Within r2SCAN, KNaZnP2O7 [P21/c] is found to have a number of 2p electrons per oxygen atom in filled states of 5.1 and a barycentre of the filled part of the O 2p band referenced to the valence band edge E<sub>v</sub> of -2.71 eV.
AgAl(SeO4)2 [P-3] was studied in r2SCAN, where its number of 2p electrons per oxygen atom in filled states equals 4.9 and its barycentre of the filled part of the O 2p band referenced to the valence band edge E<sub>v</sub> equals -3.02 eV.
Within r2SCAN, monoclinic YCu<sub>11</sub>Zn [No. 12] is found to have a number of 4d electrons per yttrium atom in filled states of 2.3, an Y 4d-band center vs. E<sub>F</sub> (occupied states) of -2.90 eV, a number of 3d electrons per copper atom in filled states of 9.8, a Cu 3d-band center vs. E<sub>F</sub> (occupied states) of -3.13 eV, a number of 3d electrons per zinc atom in filled states of 10 and a Zn 3d-band center vs. E<sub>F</sub> (occupied states) of -7.72 eV.
monoclinic La<sub>2</sub>Pt<sub>6</sub>BSb [No. 8] was studied in r2SCAN, where its number of 2p electrons per boron atom in filled states equals 2.6, its B 2p-band center vs. E<sub>F</sub> (occupied states) equals -4.66 eV, its number of 5s electrons per antimony atom in filled states equals 1.5, its Sb 5s-band center vs. E<sub>F</sub> (occupied states) equals -10.75 eV, its number of 5p electrons per antimony atom in filled states equals 3.3 and its Sb 5p-band center vs. E<sub>F</sub> (occupied states) equals -4.46 eV.
Within r²SCAN+rVV10, K5S5U [C2/m] is found to have a number of 3p electrons per potassium atom in filled states of 6.0, a barycentre of the filled part of the K 3p band referenced to the valence band edge E<sub>v</sub> of -13.23 eV, a number of 6d electrons per uranium atom in filled states of 2.6, a number of 5f electrons per uranium atom in filled states of 2.8, a barycentre of the filled part of the U 5f band referenced to the valence band edge E<sub>v</sub> of -0.70 eV and a number of 3p electrons per sulfur atom in filled states of 4.9.
Y6SnSi2 [Immm] was studied in r2SCAN, where its number of 3p electrons per silicon atom in filled states equals 3.1 and its Si 3p-band center vs. E<sub>F</sub> (occupied states) equals -2.66 eV.
Within r²SCAN+U, orthorhombic KCo<sub>3</sub>Fe(PO<sub>4</sub>)<sub>3</sub> [No. 58] is found to have a number of 3p electrons per phosphorus atom in filled states of 1.0, a barycentre of the filled part of the P 3p band referenced to the valence band edge E<sub>v</sub> of -6.85 eV, a number of 2p electrons per oxygen atom in filled states of 5.1 and a barycentre of the filled part of the O 2p band referenced to the valence band edge E<sub>v</sub> of -4.68 eV.
triclinic Rb<sub>2</sub>Pb<sub>4</sub>O<sub>7</sub> [No. 2] was studied in r2SCAN, where its number of 4p electrons per rubidium atom in filled states equals 6.0, its barycentre of the filled part of the Rb 4p band referenced to the valence band edge E<sub>v</sub> equals -9.85 eV, its number of 6s electrons per lead atom in filled states equals 1.3, its barycentre of the filled part of the Pb 6s band referenced to the valence band edge E<sub>v</sub> equals -6.52 eV, its number of 6p electrons per lead atom in filled states equals 1.1 and its barycentre of the filled part of the Pb 6p band referenced to the valence band edge E<sub>v</sub> equals -2.81 eV.
Within r²SCAN+U, monoclinic Li<sub>3</sub>Fe<sub>2</sub>(AsO<sub>4</sub>)<sub>3</sub> [No. 14] is found to have a number of 2p electrons per oxygen atom in filled states of 5.1 and a barycentre of the filled part of the O 2p band referenced to the valence band edge E<sub>v</sub> of -2.35 eV.
Sc4IrCu2Al [R-3m] was studied in r2SCAN, where its number of 3d electrons per scandium atom in filled states equals 1.9, its Sc 3d-band center vs. E<sub>F</sub> (occupied states) equals -2.16 eV, its number of 5d electrons per iridium atom in filled states equals 8.1, its Ir 5d-band center vs. E<sub>F</sub> (occupied states) equals -3.03 eV, its number of 3d electrons per copper atom in filled states equals 9.7 and its Cu 3d-band center vs. E<sub>F</sub> (occupied states) equals -3.24 eV.
orthorhombic Sr<sub>2</sub>Au<sub>2</sub>Sn<sub>3</sub> [No. 63] was studied in r2SCAN, where its number of 5d electrons per gold atom in filled states equals 9.7, its Au 5d-band center vs. E<sub>F</sub> (occupied states) equals -4.51 eV, its number of 5s electrons per tin atom in filled states equals 1.6, its Sn 5s-band center vs. E<sub>F</sub> (occupied states) equals -7.37 eV, its number of 5p electrons per tin atom in filled states equals 3.3 and its Sn 5p-band center vs. E<sub>F</sub> (occupied states) equals -2.43 eV.
monoclinic NiGa [No. 12] was studied in r2SCAN, where its number of 3d electrons per nickel atom in filled states equals 8.9, its Ni 3d-band center vs. E<sub>F</sub> (occupied states) equals -2.10 eV, its number of 4s electrons per gallium atom in filled states equals 1.2, its Ga 4s-band center vs. E<sub>F</sub> (occupied states) equals -7.01 eV, its number of 4p electrons per gallium atom in filled states equals 2.3 and its Ga 4p-band center vs. E<sub>F</sub> (occupied states) equals -4.12 eV.